Simulation summary

Within r2SCAN meta-GGA, La5Al2 (Ibam) is found to have an unscreened intraband plasma energy of 2.43 eV, an unscreened plasma energy (minimum over polarisation directions) of 2.07 eV, a lowest plasmon energy ħω_pl of 11.53 eV, a −ε′/ε″ (633 nm) of 0.34, an absorptance averaged over the solar spectrum in the opaque limit of 34 % and a visible transmittance T<sub>vis</sub> at a film thickness of 10 nm of 19 %. HfNbS4 (P2/m) was studied in r2SCAN+rVV10, where its unscreened intraband plasma energy equals 3.28 eV, its unscreened plasma energy (minimum over polarisation directions) equals 1.34 eV, its lowest plasmon energy ħω_pl equals 1.20 eV, its width of the transparent window on the high-energy side of the plasmon equals 0.02 eV, its absorptance averaged over the solar spectrum in the opaque limit equals 66 % and its visible transmittance T<sub>vis</sub> at a film thickness of 10 nm equals 44 %. BaSc<sub>2</sub>Bi<sub>2</sub>O (P4/mmm) was studied in r2SCAN+rVV10, where its unscreened intraband plasma energy equals 1.78 eV, its unscreened plasma energy (minimum over polarisation directions) equals 1.40 eV, its lowest plasmon energy ħω_pl equals 11.36 eV, its absorptance averaged over the solar spectrum in the opaque limit equals 63 %, its visible transmittance T<sub>vis</sub> at a film thickness of 10 nm equals 38 % and its spectral extent of optical hyperbolicity equals 0.00 eV. NiIr<sub>2</sub>Zn<sub>8</sub> (Immm) was studied in r2SCAN meta-GGA, where its unscreened intraband plasma energy equals 4.83 eV, its unscreened plasma energy (minimum over polarisation directions) equals 3.26 eV, its lowest plasmon energy ħω_pl equals 14.90 eV, its −ε′/ε″ (633 nm) equals 0.19, its absorptance averaged over the solar spectrum in the opaque limit equals 39 % and its visible transmittance T<sub>vis</sub> at a film thickness of 10 nm equals 25 %. Within r2SCAN meta-GGA, Fe6RhPd (Cmmm) is found to have an unscreened intraband plasma energy of 5.37 eV, an unscreened plasma energy (minimum over polarisation directions) of 5.30 eV, a −ε′/ε″ (633 nm) of 0.32, an absorptance averaged over the solar spectrum in the opaque limit of 36 %, a visible transmittance T<sub>vis</sub> at a film thickness of 10 nm of 24 % and a spectral extent of optical hyperbolicity of 0.00 eV. Within r2SCAN meta-GGA, Pd5In2Al (Pbam) is found to have an unscreened intraband plasma energy of 4.07 eV, an unscreened plasma energy (minimum over polarisation directions) of 3.77 eV, a −ε′/ε″ (633 nm) of 0.72, an absorptance averaged over the solar spectrum in the opaque limit of 33 %, a visible transmittance T<sub>vis</sub> at a film thickness of 10 nm of 35 % and a spectral extent of optical hyperbolicity of 0.00 eV. Within r2SCAN meta-GGA, CrB<sub>4</sub> (Pnnm) is found to have an unscreened intraband plasma energy of 2.20 eV, an unscreened plasma energy (minimum over polarisation directions) of 1.28 eV, an absorptance averaged over the solar spectrum in the opaque limit of 53 %, a visible transmittance T<sub>vis</sub> at a film thickness of 10 nm of 26 %, a spectral extent of optical hyperbolicity of 0.00 eV and an interband ε<sub>2</sub> averaged over 800–2500 nm of 20. Within r2SCAN meta-GGA, Sc4AuSbO (Cmcm) is found to have an unscreened intraband plasma energy of 1.62 eV, an unscreened plasma energy (minimum over polarisation directions) of 1.13 eV, a lowest plasmon energy ħω_pl of 9.40 eV, a −ε′/ε″ (633 nm) of 0.21, an absorptance averaged over the solar spectrum in the opaque limit of 49 % and a visible transmittance T<sub>vis</sub> at a film thickness of 10 nm of 41 %. FeNiPt2 (P4/mmm) was studied in r2SCAN meta-GGA, where its unscreened intraband plasma energy equals 6.64 eV, its unscreened plasma energy (minimum over polarisation directions) equals 5.56 eV, its lowest plasmon energy ħω_pl equals 22.54 eV, its −ε′/ε″ (633 nm) equals 0.17, its absorptance averaged over the solar spectrum in the opaque limit equals 32 % and its visible transmittance T<sub>vis</sub> at a film thickness of 10 nm equals 15 %. Within r2SCAN+rVV10, La6SbSe3S2 (C2/m) is found to have an unscreened intraband plasma energy of 3.57 eV, an unscreened plasma energy (minimum over polarisation directions) of 3.13 eV, a lowest plasmon energy ħω_pl of 11.41 eV, an absorptance averaged over the solar spectrum in the opaque limit of 51 %, a visible transmittance T<sub>vis</sub> at a film thickness of 10 nm of 68 % and a spectral extent of optical hyperbolicity of 0.00 eV. Within r2SCAN meta-GGA, Pd<sub>3</sub>Cu<sub>2</sub>In (Cmmm) is found to have an unscreened intraband plasma energy of 5.94 eV, an unscreened plasma energy (minimum over polarisation directions) of 5.13 eV, a −ε′/ε″ (633 nm) of 0.41, an absorptance averaged over the solar spectrum in the opaque limit of 34 %, a visible transmittance T<sub>vis</sub> at a film thickness of 10 nm of 28 % and a spectral extent of optical hyperbolicity of 0.00 eV. MgAlB<sub>4</sub> (Immm) was studied in r2SCAN meta-GGA, where its unscreened intraband plasma energy equals 6.98 eV, its unscreened plasma energy (minimum over polarisation directions) equals 6.72 eV, its −ε′/ε″ (633 nm) equals 0.70, its absorptance averaged over the solar spectrum in the opaque limit equals 34 %, its visible transmittance T<sub>vis</sub> at a film thickness of 10 nm equals 55 % and its spectral extent of optical hyperbolicity equals 0.00 eV. La<sub>6</sub>CoPdPt<sub>2</sub> (R3) was studied in r2SCAN meta-GGA, where its unscreened intraband plasma energy equals 2.09 eV, its unscreened plasma energy (minimum over polarisation directions) equals 1.90 eV, its lowest plasmon energy ħω_pl equals 10.96 eV, its −ε′/ε″ (633 nm) equals 0.20, its absorptance averaged over the solar spectrum in the opaque limit equals 43 % and its visible transmittance T<sub>vis</sub> at a film thickness of 10 nm equals 29 %. Zr<sub>2</sub>Ni<sub>4</sub>AlSi<sub>3</sub> (P-4m2) was studied in r2SCAN meta-GGA, where its unscreened intraband plasma energy equals 4.39 eV, its unscreened plasma energy (minimum over polarisation directions) equals 3.95 eV, its lowest plasmon energy ħω_pl equals 18.54 eV, its absorptance averaged over the solar spectrum in the opaque limit equals 46 %, its visible transmittance T<sub>vis</sub> at a film thickness of 10 nm equals 31 % and its spectral extent of optical hyperbolicity equals 0.00 eV. Ca<sub>3</sub>Pd<sub>2</sub>Ag<sub>7</sub> (R-3m) was studied in r2SCAN meta-GGA, where its unscreened intraband plasma energy equals 5.12 eV, its unscreened plasma energy (minimum over polarisation directions) equals 5.06 eV, its lowest plasmon energy ħω_pl equals 7.58 eV, its −ε′/ε″ (633 nm) equals 1.4, its absorptance averaged over the solar spectrum in the opaque limit equals 28 % and its visible transmittance T<sub>vis</sub> at a film thickness of 10 nm equals 49 %. CaLaPdZn (Amm2) was studied in r2SCAN meta-GGA, where its unscreened intraband plasma energy equals 3.27 eV, its lowest plasmon energy ħω_pl equals 11.01 eV, its −ε′/ε″ (633 nm) equals 0.50, its absorptance averaged over the solar spectrum in the opaque limit equals 36 %, its visible transmittance T<sub>vis</sub> at a film thickness of 10 nm equals 37 % and its spectral extent of optical hyperbolicity equals 0.00 eV.